Calculated properties

[PET-OMat-S (machine-learned potential)] PuTl3 (Pm-3m, cubic): conventional cell volume = 111.1 Å³, number of formula units Z = 1
[LDA] Pb2CdSe2Te (P-3m1): cell volume V (6 atoms) = 162.3 Å³
[Stillinger-Weber (force field)] Cd2TeS (P-4m2): unit cell volume (4 atoms) = 116.5 Å³
[SevenNet-l3i5 (machine-learned potential)] WGeSi (I4mm, tetragonal): unit cell volume (6 atoms) = 86.98 Å³
[HSE06+D3] spinel Tm2CdS4: unit cell volume = 1325 Å³, number of atoms in the cell = 56
[PET-MAD-S 1.6 (machine-learned potential)] W2VSi2C5 (P3m1, trigonal): unit cell volume (10 atoms) = 114.3 Å³
[rev-vdW-DF2] SnSb2S2Te2 (R3m, rhombohedral): unit cell volume (hexagonal axes) = 583.4 Å³, number of formula units Z = 3
[MACE-MPA-0 (machine-learned potential)] quartz (silicon dioxide) (P3_121, trigonal): unit cell volume (Z = 3) = 120.4 Å³
[PBEsol] MgCd2Se3 (Cmc21): conventional cell volume (Z = 4) = 658.7 Å³, volume per atom = 27.44 Å³
[r²SCAN] NbAlMo6 (P4/mmm, tetragonal): cell volume V = 126.5 Å³, number of atoms in the cell = 8
[PBE+D3(BJ)] GaSbSTe2 (R3m, rhombohedral): cell volume V (hexagonal axes, Z = 3) = 394.7 Å³, volume per atom = 26.31 Å³
[MACE-MPA-0 (machine-learned potential)] Mn2AlB2 MAB phase (Cmmm): unit cell volume (Z = 2) = 90.41 Å³
[PBE] Mg3ZnS3Te (Amm2, orthorhombic): unit cell volume = 395.9 Å³, number of formula units Z = 2
[r2SCAN+D3(BJ)] Bi4Sb2Se4S2Te3 (P-1, triclinic): cell volume = 444.7 Å³, number of formula units Z = 1
[SevenNet-l3i5 (machine-learned potential)] NaLaZr2O6 (P4/mmm, tetragonal): cell volume = 143.8 Å³, number of atoms in the cell = 10, volume per atom = 14.38 Å³
[PET-MAD-S 1.6+D3(BJ) (machine-learned potential)] FrInO2 (I-42d): cell volume V (16 atoms) = 344.7 Å³, volume per atom = 21.54 Å³
[r²SCAN] HfTi2C2 (R-3m, rhombohedral): unit cell volume (hexagonal axes) = 197.2 Å³, number of formula units Z = 3
[PBEsol] Ba3SrMg2P4 (Cm, monoclinic): unit-cell volume = 572.4 Å³, number of formula units Z = 2
[vdW-DF-cx] MgCoF4 (Cmmm, orthorhombic): unit-cell volume (Z = 2) = 139.3 Å³, volume per atom = 11.61 Å³
[PBEsol+D3(BJ)] Cs2Ca2AsBi (P4mm, tetragonal): unit cell volume = 223.9 Å³, number of formula units Z = 1
[LDA] Mg2NiSe4 (Imma): cell volume (28 atoms) = 596.6 Å³
[SevenNet-0 (machine-learned potential)] β-germanium monotelluride: unit cell volume = 216.9 Å³, number of atoms in the cell = 8
[PBEsol] SnSi3 (P3m1): unit cell volume = 93.01 Å³, number of atoms in the cell = 4
[r2SCAN+rVV10] rhombohedral germanium monoselenide: cell volume V (hexagonal axes) = 137.6 Å³, number of atoms in the cell = 6